[r2SCAN] NaMgIn₂ intermetallic (P4/nmm): ρ = 4.64 g/cc, cohesive energy = 2.05 eV/atom, electronic density of states at the Fermi level N(E_F) = 0.277 per eV per atom
[LAK] AlCu₂InO₄ (aluminum copper indium oxide) (P2/m), lattice fixed to that of ScCu₂InO₄: conduction-band effective mass = 0.54 m_e
[r2SCAN+rVV10] SrAu4Zn (Cmmm): planar-surface α_s = 25 %, −ε′/ε″ (633 nm) = 1.73, power reflection coefficient at 633 nm = 78 %, T_vis (daylight, 10 nm thick film) = 48 %, ΔR between polarizations at 633 nm = 22 points
[PBE] Ni₃RhBe₄ intermetallic (Im-3m): magnetization M = 0.00 Bohr magnetons per atom
[r2SCAN+rVV10] Ga₃IrS₃ (gallium iridium sulfide) (Cm) (remark: without LO-TO splitting): highest phonon wavenumber at q = 0 (without LO–TO splitting) = 372 cm⁻¹
[PBE+rVV10L] WSeTe (R3m), nanosheet, number of layers: 4 (remark: doubtful: the gap is so narrow that the bands may be crossed or inverted): calculated direct gap E_g,dir = 0.140 eV
[r2SCAN] AcCuS2 (Cmc21): V/N = 22.2 Å3/atom
[PBE] gamma-TiAl: (ρλ)_ab = 8.250 10⁻¹⁶ Ω m², (ρλ)_c = 10.34 10⁻¹⁶ Ω m²